{"compound": "Cr₃O(PO₄)₃", "space_group": "P2₁/m", "method": "r2SCAN+U", "magnetic moment [μ_B/atom]": 0.4}
{"compound": "YZnSn", "space_group": "P6₃/mmc", "method": "GGA-PBEsol", "magnetic moment [μ_B/atom]": 0.0}
{"compound": "Rh₅As₂", "space_group": "P6₃cm", "method": "r2SCAN+rVV10", "magnetic moment [μ_B/atom]": 0.0}
{"compound": "3R-NbS2", "space_group": "R3m", "method": "vdW-DF3-opt2", "magnetic moment [μ_B/atom]": 0.0}
{"compound": "Tl₂Ni₂US₄", "space_group": "C2/m", "method": "r²SCAN", "magnetic moment [μ_B/atom]": 0.0}
{"compound": "Gd₃AuO₆", "space_group": "P1̄", "method": "r²SCAN", "magnetic moment [μ_B/atom]": 0.0}
{"compound": "K₂Cu₂(SO₄)₃", "space_group": "P2₁2₁2₁", "method": "r2SCAN+U", "magnetic moment [μ_B/atom]": 0.0}
{"compound": "C12H10CuN12", "space_group": "P-1", "system": "+1.5% biaxial strain in the (001) plane, other dimensions held", "method": "r2SCAN+D3(BJ)", "magnetic moment [μ_B/atom]": 0.0}
{"compound": "CeYAl₂O₆", "space_group": "Imm2", "method": "r2SCAN+U", "magnetic moment [μ_B/atom]": 0.1}
{"compound": "K₂BrF₈", "space_group": "C2/m", "method": "r²SCAN", "magnetic moment [μ_B/atom]": 0.1}
{"compound": "C₂₆H₃₆NiO₄P₂", "space_group": "P1̄", "method": "r2SCAN+rVV10", "magnetic moment [μ_B/atom]": 0.0}
{"compound": "La2TiVS6", "space_group": "P21/c", "method": "r²SCAN", "magnetic moment [μ_B/atom]": 0.0}
{"compound": "Ni12AlAgCu2", "space_group": "P-1", "method": "GGA-PBEsol", "magnetic moment [μ_B/atom]": 0.3}
{"compound": "GdIr2Si2", "space_group": "I4/mmm", "system": "-2% biaxial strain in the (001) plane", "method": "GGA-PBEsol", "magnetic moment [μ_B/atom]": 0.0}
{"compound": "Cu3In", "space_group": "P63/mmc", "method": "r2SCAN+rVV10", "magnetic moment [μ_B/atom]": 0.0}
{"compound": "Ac₂BiO₂", "space_group": "Cmce", "method": "r2SCAN+rVV10", "magnetic moment [μ_B/atom]": 0.0}
{"compound": "Rh3CdB", "space_group": "Pm-3m", "method": "r²SCAN", "magnetic moment [μ_B/atom]": 0.0}
{"compound": "CoAlCrBSe₆", "space_group": "P1̄", "method": "r2SCAN+rVV10", "magnetic moment [μ_B/atom]": 0.0}
{"compound": "rhombohedral LaFeO₃", "system": "-3% uniaxial strain along [0001], other dimensions held", "method": "GGA-PBEsol", "magnetic moment [μ_B/atom]": 0.5, "measured": "unstrained LaFeO3 (orthorhombic perovskite, Pnma): saturation moment per atom 0.0088 μB (single crystal, in a saturating field, weak ferromagnetic moment of canted antiferromagnet)"}
{"compound": "NaLiMnSe₃", "space_group": "P2₁/m", "method": "r²SCAN", "magnetic moment [μ_B/atom]": 0.5}
{"compound": "CrFe₂Ni₅", "space_group": "I4/mmm", "method": "SCAN+rVV10", "magnetic moment [μ_B/atom]": 1.4}
{"compound": "Cs₂OsCl₂Br₄", "space_group": "I4/mmm", "method": "r²SCAN", "magnetic moment [μ_B/atom]": 0.2}
{"compound": "BaCeCuTeSe2", "space_group": "Cmcm", "method": "r2SCAN+rVV10", "magnetic moment [μ_B/atom]": 0.0}
{"compound": "BaRhF₆", "space_group": "Fm3̄m", "method": "r²SCAN", "magnetic moment [μ_B/atom]": 0.0}
{"compound": "Co₈Pt", "space_group": "I4/mmm", "method": "GGA-PBEsol", "magnetic moment [μ_B/atom]": 1.5}
{"compound": "Nb2FeIr", "space_group": "P4/mmm", "method": "MN15-L", "remark": "doubtful", "magnetic moment [μ_B/atom]": 0.5}
{"compound": "Sr₃Fe₂O₄Cl₂", "space_group": "I4/mmm", "method": "r²SCAN", "magnetic moment [μ_B/atom]": 0.0}
{"compound": "Ca₂HfVO₆", "space_group": "P2₁/c", "method": "r2SCAN+U", "magnetic moment [μ_B/atom]": 0.1}
{"compound": "CePuBr₆", "space_group": "C2/m", "method": "r2SCAN+rVV10", "magnetic moment [μ_B/atom]": 0.8}
{"compound": "VSe₂", "space_group": "P3̄m1", "method": "sX-LDA", "magnetic moment [μ_B/atom]": 0.4}
{"compound": "NdPdP", "space_group": "P6₃/mmc", "method": "r²SCAN", "remark": "4f moments left out", "magnetic moment [μ_B/atom]": 0.0}
{"compound": "Ag₃Cl₃F", "space_group": "Cmcm", "method": "r2SCAN+rVV10", "magnetic moment [μ_B/atom]": 0.0}